Formula, Space group, Theory, Full-matrix-element electron mobility [cm2/V·s]
TbHI2, "R3m, #160", "full matrix elements in PBEsol, on HSE06's bands", 16